Calculations on Pd6Sn2Te [#189] with r²SCAN yield a states at Fermi level with spin-orbit coupling of 0.33 per eV per atom. With rVV10, we obtain for tetragonal CHN a lowest optical phonon at the zone centre (negative if imaginary) of 215.4 cm⁻¹.